{"compound": "TiMo5", "space_group": "Cmmm", "method": "SevenNet-l3i5 (machine-learned potential)", "frequency of the lowest Γ-point optical mode (negative values denote imaginary frequencies) [cm-1]": 110.4}
{"compound": "PbCd4O5", "space_group": "I4/m", "method": "HSE06", "computed min. direct gap [eV]": 2.66, "computed Eg (with SOC) [eV]": 1.46, "computed direct band gap with SOC [eV]": 2.31}
{"compound": "CaAg2TeS4", "space_group": "Imma", "method": "r2SCAN", "Ag 4d PDOS at EF (states/eV/Ag atom)": 0.049, "Ca 3d PDOS at EF (states/eV/Ca atom)": 0.006, "Te 5s PDOS at EF (states/eV/Te atom)": 0.001, "Te 5p PDOS at EF (states/eV/Te atom)": 0.034, "S 3p PDOS at EF (states/eV/S atom)": 0.061}
{"compound": "KEu(SO4)2", "space_group": "P-1", "method": "r2SCAN", "ΔE_hull [meV atom⁻¹]": 0.0, "energy of cohesion [eV atom⁻¹]": 4.76, "theoretical density [g/cm^3]": 3.86}
{"compound": "Rb3Y2BiSe6", "space_group": "C2/m", "method": "r²SCAN+rVV10", "ΔE_hull [meV atom⁻¹]": 0.0, "energy of cohesion [eV atom⁻¹]": 4.16, "theoretical density [g/cm^3]": 5.04, "ΔEf with SOC [eV atom⁻¹]": -1.641}
{"compound": "SrAgGe", "space_group": "P-6m2", "method": "r2SCAN", "principal component of the electric field gradient at the strontium site [×10²¹ V/m²]": -0.12, "EFG asymmetry (Sr)": 0.00, "abs(CQ) for Sr [MHz]": 0.897, "frequency of the uppermost Sr NQR line [MHz]": 0.150, "principal component of the electric field gradient at the silver site [×10²¹ V/m²]": 19.5, "EFG asymmetry (Ag)": 0.00}
{"compound": "Ti2Ge3Si", "space_group": "C222_1", "system": "Ga as a dilute alloying solute", "method": "r2SCAN", "remark": "it replaces Si; with a chemical potential of -0.27 eV for the replaced atom", "solution energy E_sol (elemental solute reference) [eV]": -0.15}
{"compound": "RhSn2", "space_group": "Cmce", "system": "neutral Rh monovacancy (VRh), Rh-rich", "method": "r2SCAN", "unrelaxed formation energy E_f [eV]": 1.78, "net moment change [μ_B]": 0.0}
{"compound": "ZrRhAu", "space_group": "I4mm", "method": "r2SCAN", "volume [Å³/atom]": 17.6}
{"compound": "amorphous La0.6Si0.4O1.7 on 4H-SiC", "method": "r²SCAN with hybrid band edges", "remark": "a learned potential made the glass; this method failed a lab check: barrier for electrons", "CBO (insulator relative to the semiconductor) [eV]": 1.64}
{"compound": "BaZnAs", "space_group": "C2/m", "method": "r²SCAN+rVV10", "Ba 5d PDOS at EF (states/eV/Ba atom)": 0.090, "Zn 3d PDOS at EF (states/eV/Zn atom)": 0.001, "As 4s PDOS at EF (states/eV/As atom)": 0.005, "As 4p PDOS at EF (states/eV/As atom)": 0.031}
{"compound": "orthorhombic CaTiO3", "space_group": "Pnma", "system": "interstitial Be (Be_i)", "method": "a hydrogen-like model (on r²SCAN's band mass)", "remark": "a hydrogen-like estimate", "donor ionization energy ΔED from the conduction band edge [eV]": 0.00, "depth of the defect's deepest level from the nearer band edge [eV]": 0.00}
{"compound": "Sr3Ga4O9", "space_group": "P-1", "method": "r²SCAN0, of the electrons alone, at long wavelengths", "birefringence Δn": 0.015, "RI": 1.697}
{"compound": "FrRb2TaO4", "space_group": "I-42m", "method": "PET-MAD-S 1.6 (machine-learned potential)", "frequency of the lowest Γ-point optical mode (negative values denote imaginary frequencies) [cm-1]": -41.09}
{"compound": "Ti5NbIr6", "space_group": "Immm", "method": "r2SCAN", "Fermi-level DOS including spin-orbit effects [per eV per atom]": 0.47, "cohesive energy per atom with spin-orbit coupling (SOC) [eV atom⁻¹]": 6.58}
{"compound": "La2GeSi3", "space_group": "Fmmm", "method": "r2SCAN", "resistivity–mean free path product along the worst axis [×10⁻¹⁶ Ω m²]": 20.9}
{"compound": "BaIrIn4", "space_group": "Pmma", "system": "electrons as charge carriers", "method": "HSE06 + spin-orbit coupling", "Seebeck coefficient (1e+18 cm⁻³ doping, 600 K) [μV K⁻¹]": 10, "Seebeck coefficient (1e+19 cm⁻³ doping, 600 K) [μV K⁻¹]": 10, "Seebeck coefficient (1e+20 cm⁻³ doping, 600 K) [μV K⁻¹]": 10, "Seebeck coefficient (1e+21 cm⁻³ doping, 600 K) [μV K⁻¹]": 10}
{"compound": "La4Sn2O", "space_group": "I4/mmm", "system": "(103) surface, top layer half a layer of La, then La and Sn", "method": "r2SCAN", "work function Φ [eV]": 2.30}
{"compound": "CaGeSeO6", "space_group": "P312", "method": "r2SCAN", "density-of-states mass of conduction electrons [m_e]": 0.60, "300 K effective density of conduction-band states NC [cm^-3]": 1.2e+19, "spacing of the two lowest CBs [eV]": 3.09, "hole effective mass mp* [m_e]": 8.8, "mdh* [m_e]": 24, "300 K effective density of valence-band states NV [cm^-3]": 3e+21}
{"compound": "BaMgF4", "space_group": "Cmc21", "method": "r2SCAN", "isochoric specific heat capacity (298 K) [J g⁻¹ K⁻¹]": 0.545}
{"compound": "RbNaCe2S4", "space_group": "Imma", "method": "r²SCAN+rVV10", "electron effective mass along the a axis [m_e]": 0.90, "effective electron mass in the b direction [m_e]": 1.1, "effective mass of electrons along the crystallographic c axis [m_e]": 1.1}
{"compound": "Ni2Cu5Sn4Sb4", "space_group": "Cm", "method": "r2SCAN", "shear elastic modulus [GPa]": 39, "E [GPa]": 102}
{"compound": "CaMnO3", "space_group": "Imma", "method": "r²SCAN+U", "volume [Å³/atom]": 10.3}
{"compound": "C8H8NO9Pr", "space_group": "P-1", "method": "r²SCAN+rVV10", "mdh* [m_e]": 11, "300 K effective density of valence-band states NV [cm^-3]": 8.7e+20, "splitting of the top two valence bands [eV]": 0.06}